Simulation summary

## BaCa3Pt (space group Pmn21)
r²SCAN+rVV10 results
distance to the convex hull: 40 meV per atom
atomisation energy per atom: 3.45 eV/atom
density of states at the Fermi energy: 0.60 per eV per atom
γ_band: 7.10 mJ/(mol K²)
crystal density: 3.81 g/cc
ΔHf (incl. SOC): -0.426 eV/atom